First-principles data

| crystal | space group | method | B0 [GPa] | experimental value |
|---|---|---|---|---|
| B1 MnO | - | r2SCAN+U | 161 | bulk modulus = 149.22 GPa (rock salt, 280 K, isothermal, pulse ultrasonics) |
| SrCdOTe | P63mc, #186 | HSE06 hybrid DFT | 46 | - |
| Ca9Ge3N2 | P-3m1, #164 | r2SCAN meta-GGA | 46 | - |
| Sr3PbS4 | Pm-3m, #221 | r2SCAN+rVV10 | 56 | - |
| LaRh3Sn2 | P6mm, #183 | r2SCAN meta-GGA | 129 | - |
| MgIn2HfO6 | R3, #146 | r2SCAN meta-GGA | 167 | - |
| Ca5Si2N6 | C2/m, #12 | r2SCAN meta-GGA | 104 | - |
| SbTe | P-3m1 | r2SCAN+rVV10 | 33 | - |
| In2SnBi2 | C2/m, #12 | r2SCAN+rVV10 | 46 | - |
| Sr2YCr3O8 | P4/mmm, #123 | r2SCAN+U | 151 | - |
| Y5Sc3Sb8 | R-3m, #166 | r2SCAN+rVV10 | 68 | - |
| Y4Ni2Ag5 | P2/m, #10 | r2SCAN meta-GGA | 75 | - |